| Formula | Symmetry | Case | Method | Remark | Result |
|---|---|---|---|---|---|
| GeW2O7 | C2 | - | r²SCAN+U+rVV10 | - | theoretical density 7.34 g/cm3; energy above the convex hull of competing phases 116 meV/atom |
| BiTaF8 | P21/m | - | r²SCAN+rVV10 | - | bulk modulus B_0 32 GPa |
| Ta3B4 | No. 71 | - | DFT-r2SCAN | - | elastic constant C44 262 GPa; elastic constant C55 210 GPa; elastic constant C66 265 GPa |
| IrRhPt10 | No. 139 | P = 1.5 GPa | SevenNet-0 (machine-learned potential) | - | softest optical mode frequency at q = 0 (negative if unstable) 42.46 cm^-1 |
| Mg3Ir2In3 | No. 189 | - | DFT-r2SCAN | - | bare Drude plasma energy 5.60 eV; lowest bare plasma energy over all polarisations 4.48 eV; lowest volume plasmon energy E_p 13.18 eV; localized surface plasmon resonance quality factor −ε_1/ε_2 at 633 nm 1.0; absorptance averaged over the solar spectrum in the opaque limit 30 %; daylight transmittance of a 10 nm film 29 % |
| Ti2VAg | P4/mmm | - | DFT-r2SCAN | - | N(E_F) 0.71 per eV per atom |
| (110) Ir4Ni5 surface | No. 139 | 22.0 Å thick film | DFT-r2SCAN | - | average nearest-neighbor distance 2.555 angstrom; film thickness measured between the outermost atomic centers 20.08 angstrom; minimum nearest-neighbour distance 2.510 angstrom |
| MnGaTaO6 | No. 102 | - | r²SCAN+U shifted to the HSE06 gap | - | calculated onset energy in excess of the band gap E_g 0.76 eV; threshold energy for direct absorption of 10 per micrometer 3.79 eV; direct-transition absorption coefficient α(589 nm) 0.00 per μm; ideal solar conversion efficiency of a 0.5 micron thick PV cell without phonon-assisted absorption 2.1 % |
| Sr2ZnP2 | No. 72 | - | DFT-HSE06 | - | ε_∞ 7.59; index of refraction (n) 2.75; refractive index anisotropy (Δn) 0.196; optical reflectivity at photon energies below E_g 0.218; optical polarizability 20.3 Å³ per formula unit |
| AgIn5 | No. 123 | - | DFT (LDA) | - | D(E) averaged from about 0.2 eV below to about 0.2 eV above E_F 0.432 states/eV per atom |
| Ca2CoZnO2Se2 | P3m1 | - | DFT-PBEsol | not the ground state | C13 45.59 GPa; C33 91.64 GPa; C44 30.13 GPa; largest single-site spin moment (m_max) 2.015 μB; Hill-averaged Poisson ratio 0.305; aggregate compressional wave velocity V_P 4.882 km s⁻¹ |
| (111) Ni2Si surface | No. 225 | 15.2 Å thick film | DFT-r2SCAN | - | surface energy γ 1.5 J/m2 |